| Formula | Space group | System | Functional | Remark | Energy of formation for net charge +1 with the electron chemical potential at the VBM [eV] |
|---|---|---|---|---|---|
| tetragonal Ag2CdO4 | #88 | hydrogen interstitial defect, in equilibrium with the phases into which the crystal would decompose | r²SCAN with HSE06 band edges | further charges may be stable | -0.79 |